Computed values

[r2SCAN] HfFe4Zn (F-43m): theoretical density = 9.52 g cm⁻³